Crystal, Symmetry, Method, Conventional cell volume (Z = 4) [Å³]
SrCuScS3, #63, r²SCAN, 481.2